{"formula": "Sc6Pt2In", "sg": "No. 71", "xc": "DFT (r2SCAN)", "mean Bader charge (Sc) [e]": 1.25, "mean Bader charge (Pt) [e]": -2.62, "mean Bader charge (In) [e]": -2.26}
{"formula": "ordered Ta1.5Nb1.5Sb", "sg": "No. 25", "xc": "DFT (r2SCAN)", "mean Bader charge (Ta) [e]": 0.30, "mean Bader charge (Nb) [e]": 0.43, "mean Bader charge (Sb) [e]": -1.10}
{"formula": "α-Zn3(PO4)2", "xc": "DFT (r2SCAN)", "mean Bader charge (Zn) [e]": 1.42, "mean Bader charge (P) [e]": 3.88, "mean Bader charge (O) [e]": -1.50}
{"formula": "La12Ni6Zn", "sg": "Im-3", "xc": "DFT (r2SCAN)", "mean Bader charge (La) [e]": 0.85, "mean Bader charge (Ni) [e]": -1.35, "mean Bader charge (Zn) [e]": -1.59}